ordered Sr0.5Ca0.5YAu2Zn2 [C2/m, #12] was studied in MACE-MPA-0 (machine-learned potential), where its lowest optical phonon at the zone centre (negative if imaginary) equals 40.89 cm⁻¹.